[rigid-ion Morse (force field)] SrSnO3 (space group Imma): unit cell volume (Z = 4) = 267.6 Å³
[r2SCAN+rVV10] C12H22Br2 (space group C2/c): volume of the unit cell (144 atoms) = 1230 Å³
[HSE06] Zr4BN3 (space group Pm-3m): volume of the unit cell (8 atoms) = 99.54 Å³
[PBE+D3(BJ)] SiO2 (space group P6222): cell volume = 125.2 Å³, number of atoms in the cell = 9, volume per atom = 13.91 Å³
[r²SCAN] LiZnSbO4 (space group Imma): unit cell volume = 306.9 Å³, number of atoms in the cell = 28
[rev-vdW-DF2] SnZnSe2 (space group P4mm): cell volume V = 101.2 Å³, number of atoms in the cell = 4
[MACE-MPA-0 (machine-learned potential)] Sc2Al3B3N8 (space group Pm): volume of the unit cell (Z = 1) = 152.7 Å³
[r2SCAN+U] Ruddlesden–Popper Sr3V2O7: conventional cell volume (24 atoms) = 302.4 Å³, volume per atom = 12.60 Å³